Calculated properties

NiAuS2 [P6_3/mmc]
functional: r2SCAN meta-GGA
interband ε2 averaged over 800–2500 nm: 14

Cu2Ag2Au7 [Imm2]
functional: r2SCAN meta-GGA
interband ε2 averaged over 800–2500 nm: 32

LaMg4Ga2 [P4_2/mnm]
functional: r2SCAN meta-GGA
interband ε2 averaged over 800–2500 nm: 39

TaRh4In3 [P4/mmm]
functional: r2SCAN meta-GGA
interband ε2 averaged over 800–2500 nm: 33

ScIr2Sn2 [Pmmn]
functional: r2SCAN meta-GGA
interband ε2 averaged over 800–2500 nm: 22

BaMg2Ge2 [P4/nmm]
functional: r2SCAN meta-GGA
interband ε2 averaged over 800–2500 nm: 8.4

La2Ni2Ge2C [C2/m]
functional: r2SCAN meta-GGA
interband ε2 averaged over 800–2500 nm: 29

NdAuIn [P-62m]
functional: r2SCAN meta-GGA
interband ε2 averaged over 800–2500 nm: 32

ZrPdZnAl [F-43m]
functional: r2SCAN meta-GGA
interband ε2 averaged over 800–2500 nm: 12

Ta3NbV8 [P3m1]
functional: r2SCAN meta-GGA
interband ε2 averaged over 800–2500 nm: 49

HoRh2B2C [I4/mmm]
functional: r2SCAN meta-GGA
interband ε2 averaged over 800–2500 nm: 23

LaYAl2 [Amm2]
functional: r2SCAN meta-GGA
interband ε2 averaged over 800–2500 nm: 30